DFT results

FeGe2 (space group P4/mmm), spins alternating (110) planes; WC; net magnetic moment μ: 0.0 μB/atom
Mn2VO5 (space group Pnma); r2SCAN+rVV10 (remark: the magnetic order is undecided); net magnetic moment μ: 0.1 μB/atom
HgVF6 (space group R-3); r2SCAN meta-GGA; net magnetic moment μ: 0.1 μB/atom
yttrium iron rhodium germanide (YFeRhGe<sub>2</sub>) (space group I-4m2); r2SCAN meta-GGA; net magnetic moment μ: 0.0 μB/atom
lead nickel plutonium oxide (PbNiPuO<sub>6</sub>) (space group P-31c); r2SCAN+U; net magnetic moment μ: 0.0 μB/atom
nickel tungsten oxide (NiWO<sub>4</sub>) (space group P2/c), (100) in-plane biaxial strain of +3%, no out-of-plane cell relaxation; r2SCAN+rVV10 (remark: not the ground state); net magnetic moment μ: 0.3 μB/atom
Mn-Co-Pd-Ni compound MnCoPd<sub>2</sub>Ni<sub>8</sub> (space group P-1), +1.6% biaxial strain parallel to (001); HSE06 hybrid DFT; net magnetic moment μ: 1.2 μB/atom
potassium manganese tin telluride (K<sub>2</sub>MnSnTe<sub>4</sub>) (space group I-42m); r2SCAN+rVV10; net magnetic moment μ: 0.0 μB/atom